Ag$_2$PtI$_3$Br (Amm2, #38) was studied in DFT-PBEsol, where its lowest optical-branch frequency at the BZ center (negative for an imaginary mode) equals -65.12 1/cm.
Within DFT (r2SCAN), the neutral Va$_{Si}$ defect in SrSi$_6$N$_8$ (Imm2, #44) (4d site (0, 0.37, 0.49), under Si-rich conditions) is found to have a formation energy without structural relaxation of 9.51 eV and a ΔM$_{net}$ of 2 μ_B.
Sb$_2$Se$_2$S (R3m, #160) was studied in r²SCAN+rVV10, where its elastic stiffness constant C$_{11}$ equals 91.9 GPa, its elastic stiffness constant C$_{12}$ equals 30.5 GPa, its elastic stiffness constant C$_{13}$ equals 19.4 GPa, its elastic stiffness constant C$_{33}$ equals 38.1 GPa, its elastic stiffness constant C$_{44}$ equals 18.7 GPa and its elastic stiffness constant C$_{14}$ equals -8.9 GPa.
Electrons in Y6MoO12 (R-3) was studied in HSE06 + SOC (remark: The electrons are so heavy that they may hop rather than move in bands, which the calculation assumes), where its thermopower at 300 K for a doping level of 1e+18 cm⁻³ equals -738 μV/K, its thermopower at 300 K for a doping level of 1e+19 cm⁻³ equals -540 μV/K, its thermopower at 300 K for a doping level of 1e+20 cm⁻³ equals -341 μV/K and its thermopower at 300 K for a doping level of 1e+21 cm⁻³ equals -135 μV/K.